At the r2SCAN level, IrRhBaB2 (space group I-4m2) shows a calculated bandgap energy of 0.00 eV. At the HSE06 level, La2Te5 (space group Cmcm) shows a calculated bandgap energy of 0.00 eV. At the HSE06 level, C4H7N3O4S (space group P21/c) shows a calculated bandgap energy of 4.05 eV. At the HSE06 level, Zn2NaRbSb2 (space group P-3m1) shows a calculated bandgap energy of 1.43 eV. According to HSE06, Tl2Ce2US6 (space group C2/m) has a calculated bandgap energy of 2.52 eV. According to LDA, the (100) surface of Au2RhY (space group I4/mmm) (4.0 Å thin film) has a calculated bandgap energy of 0.00 eV. At the PBEsol level, Sn2Ge3C (space group P3m1) shows a calculated bandgap energy of 0.00 eV. According to HSE06, C18H18CoN4O6 (space group P-1) has a calculated bandgap energy of 3.17 eV. According to HSE06, SrBa4Te5 (space group I4/mmm) has a calculated bandgap energy of 2.29 eV. According to TASK, Bi2RuKO6 (space group R3) (remark: doubtful: the gap is so narrow that the bands may be crossed or inverted) has a calculated bandgap energy of 0.12 eV. At the HSE06 level, Pd3Li2O4 (space group Immm) shows a calculated bandgap energy of 1.85 eV. At the HSE06 level, MgAuZn2 (space group I4/mmm) (on the lattice of MgPdZn2) shows a calculated bandgap energy of 0.00 eV. Measurements on ZnP2 (β) find a band gap of 1.6 eV (single crystal, direct, forbidden transition, E perpendicular to c, optical absorption). According to HSE06, ZnP2 (space group Pna21) has a calculated bandgap energy of 2.17 eV. Measurements on Sc2S3 (Fddd) find a band gap of 2.8 eV. At the GW (G0W0@PBEsol) level, Sc2S3 (space group C2/c) shows a calculated bandgap energy of 2.31 eV. According to HSE06, AlGaAsP (space group I212121) has a calculated bandgap energy of 2.14 eV. At the HSE06 level, NiCoPt2 (space group C2/m) shows a calculated bandgap energy of 0.00 eV. According to HSE06, NiGe2F6 (space group C2/m) has a calculated bandgap energy of 4.71 eV. In experiments on Sc2O3 (Ia-3), the band gap is 6.0 eV (approximate). At the HSE06 level, Sc2O3 (space group R-3) shows a calculated bandgap energy of 5.91 eV. At the HSE06 level, C20H11NO2 (space group C2/c) shows a calculated bandgap energy of 2.65 eV. At the vdW-DF-C09 level, NiCo2Ge2 (space group P4/mbm) (at 5 GPa) shows a calculated bandgap energy of 0.00 eV. At the HSE06 level, RbKHgSe (space group F-43m) shows a calculated bandgap energy of 2.65 eV. According to HISS+SOC, a (100) film of SrAu2Al2 (about 9 Å thick (on the ordered crystal's own axes), with In for the outermost Al) has a calculated bandgap energy of 0.00 eV. According to r2SCAN, InB3N4 (space group P-43m) (biaxially strained by +2% in the (111) plane) has a calculated bandgap energy of 3.69 eV. At the rev-vdW-DF2 level, Ge2SeTe (space group Cm) shows a calculated bandgap energy of 0.48 eV.